Crystal, Space group, Theory, Result
Cl₆LaY, "R-3, rhombohedral", r2SCAN+rVV10 shifted to the HSE06 gap, long-wavelength limit of the optical refractive index n∞ 1.76; high-frequency relative permittivity 3.11; n at 589 nm 1.79; long-wavelength refractive-index anisotropy 0.002; refractive-index anisotropy at 589 nm 0.003; Abbe no. 39
CuHoO₈W₂, "P2/c, monoclinic", r2SCAN shifted to the HSE06 gap, long-wavelength limit of the optical refractive index n∞ 2.41; high-frequency relative permittivity 5.80; n at 589 nm 2.76; long-wavelength refractive-index anisotropy 0.337; refractive-index anisotropy at 589 nm 0.553; direct-transition absorption onset at α = 1 × 10⁴ cm⁻¹ 2.29 eV